{"formula": "tetragonal SrCa2Cd", "sg": "P4mm, tetragonal", "xc": "r²SCAN", "resistivity at 300 K [μΩ cm]": 19}
{"formula": "monoclinic CaAu(SeO3)2", "sg": "C2/c, monoclinic", "xc": "r²SCAN", "energy above hull [meV/atom]": 88, "cohesive energy [eV/atom]": 3.97, "density [g/cm³]": 5.32, "formation energy with spin-orbit coupling [eV/atom]": -1.210}
{"formula": "triclinic Na4Ge2S5", "sg": "P-1, triclinic", "xc": "r²SCAN", "hole mass (at 14° from b) [m_e]": 1.1, "hole mass (at 21° from the normal to the bc plane) [m_e]": 7.5, "hole mass (at 2° from the normal to the ab plane) [m_e]": 24}
{"formula": "rhombohedral Ti3VTe6", "sg": "R-3, rhombohedral", "xc": "GGA-PBEsol", "magnetic moment [μB/atom]": 0.2}
{"formula": "trigonal Na2SnSTe2", "sg": "P3m1, trigonal", "case": "on the lattice of Ag2SnSTe2", "xc": "PET-OMAD-S (machine-learned potential)", "lowest optical phonon at the zone centre (negative if imaginary) [cm⁻¹]": 85.96}
{"formula": "hexagonal FeS", "sg": "P-6m2, hexagonal", "case": "at 3 GPa", "xc": "GGA-PBEsol", "remark": "not the ground state", "magnetic moment [μB/atom]": 1.0}
{"formula": "SrCu2SiTe4", "sg": "I222", "xc": "B3PW91", "volume [Å³/atom]": 30}
{"formula": "trigonal Ba3CrNb2O9", "sg": "P-3m1, trigonal", "xc": "r2SCAN+U", "remark": "metallic, and in good metals electrons carry most of the heat", "bulk over shear modulus": 1.67, "longitudinal sound speed [km/s]": 6.88, "transverse sound speed [km/s]": 3.97, "mean sound speed [km/s]": 4.40, "Debye temperature [K]": 553, "minimum lattice thermal conductivity [W/(m K)]": 1.5}
{"formula": "monoclinic Li2PuF8", "sg": "C2/m, monoclinic", "xc": "r²SCAN", "electron density of states mass [m_e]": 11, "effective density of conduction states at 300 K [per cm³]": 9.2e+20, "distance to the next conduction band of its spin [eV]": 0.32, "distance to the conduction bottom of the other spin [eV]": 1.40, "hole mass [m_e]": 7.8, "hole density of states mass [m_e]": 4.6}
{"formula": "monoclinic Ba2MnP2O8", "sg": "C2/m, monoclinic", "case": "-0.8% biaxial strain in the (001) plane", "xc": "GGA-PBEsol", "magnetic moment [μB/atom]": 0.4}
{"formula": "orthorhombic RbTl4Br2Cl3", "sg": "Immm, orthorhombic", "xc": "r2SCAN+rVV10", "energy above hull [meV/atom]": 32, "cohesive energy [eV/atom]": 3.01, "density [g/cm³]": 5.67, "formation energy with spin-orbit coupling [eV/atom]": -1.223}
{"formula": "La3Mg7Ag4", "sg": "C2/m", "xc": "r²SCAN", "unscreened plasma energy of free electrons [eV]": 2.97, "least unscreened plasma energy over polarisations [eV]": 2.38, "lowest plasmon [eV]": 10.41, "plasmonic quality −ε1/ε2 at 633 nm": 0.90, "sunlight absorbed by an opaque piece [%]": 31, "daylight through a 10 nm film [%]": 34}
{"formula": "cubic TiIr2Zn", "sg": "Fm-3m, cubic", "xc": "r²SCAN", "unscreened plasma energy of free electrons [eV]": 1.61, "lowest plasmon [eV]": 15.37, "sunlight absorbed by an opaque piece [%]": 44, "daylight through a 10 nm film [%]": 18, "mean interband ε2 from 800 to 2500 nm": 28}
{"formula": "trigonal SrGeRuO6", "sg": "P-31c, trigonal", "xc": "r²SCAN", "magnetic moment [μB/atom]": 0.0}
{"formula": "monoclinic Ca3Al2N4", "sg": "C2/c, monoclinic", "case": "point defect Mn_Al", "xc": "r2SCAN with HSE06 band edges", "unpaired electrons (charge +3)": 1, "unpaired electrons (charge +2)": 2, "unpaired electrons (charge +1)": 3, "unpaired electrons (charge 0)": 4, "unpaired electrons (charge -1)": 5}
{"formula": "orthorhombic CaAg (001)/rhombohedral MgPSe3 (0001) interface", "xc": "r2SCAN+rVV10", "remark": "this method failed a lab check: work of separation", "work of separation [J/m²]": 1.41}
{"formula": "monoclinic ordered In0.2Ga0.6Al0.2", "sg": "C2/m, monoclinic", "xc": "r²SCAN", "absorption of a small sphere in water (400 to 700 nm) [μm²/μm³]": 4.5, "absorption of a small sphere in water (700 to 1350 nm) [μm²/μm³]": 1.4}
{"formula": "monoclinic Pb2Au4O8(O2)", "sg": "C2/m, monoclinic", "xc": "r2SCAN+rVV10", "formation energy [eV/atom]": -0.4}
{"formula": "cubic ordered Cd0.25Zn0.75Te", "sg": "P-43m, cubic", "xc": "r2SCAN+rVV10", "magnetic moment [μB/atom]": 0.0}
{"formula": "orthorhombic Na2HgGaF8", "sg": "Cmmm, orthorhombic", "xc": "r²SCAN", "energy above hull [meV/atom]": 37, "cohesive energy [eV/atom]": 3.45, "density [g/cm³]": 4.76, "formation energy with spin-orbit coupling [eV/atom]": -2.411}
{"formula": "orthorhombic Mg3Pd3Sn", "sg": "Cmmm, orthorhombic", "xc": "r²SCAN", "interband ε2 (0.5 eV)": 85, "interband ε2 (0.75 eV)": 42, "interband ε2 (1 eV)": 28, "interband ε2 (1.25 eV)": 21, "interband ε2 (1.5 eV)": 14, "interband ε2 (2 eV)": 7.5}
{"formula": "tetragonal Pb3Si5", "sg": "I-42m, tetragonal", "xc": "vdW-DF3-opt2", "volume [Å³/atom]": 27}
{"formula": "orthorhombic V2IrPd", "sg": "Pmmn, orthorhombic", "xc": "r²SCAN", "mean Bader basin volume (V) [Å³]": 9.8, "mean Bader basin volume (Ir) [Å³]": 19.9, "mean Bader basin volume (Pd) [Å³]": 16.6}
{"formula": "triclinic CsHg2VBr8", "sg": "P-1, triclinic", "xc": "r2SCAN+rVV10", "distance to the next valence band of its spin [eV]": 0.10}